Computed values

LaMgSi (Pnma), elements: metals by r²SCAN => energy of the cheapest swap of two unlike atoms 1.71 eV